DFT results

[DFT-HSE06] Mg8SeSTe6 (Pm), -1% uniaxial strain along [010]: first-shell Se bond distance (max.) = 2.585 angstrom, strain averaged over the two transverse directions = 0.335 %